First-principles data

crystal & space group & theory & formation energy [eV per atom] \\
\hline
BaPb2Cl6 & P-62m & r²SCAN+rVV10 & -2.0 \\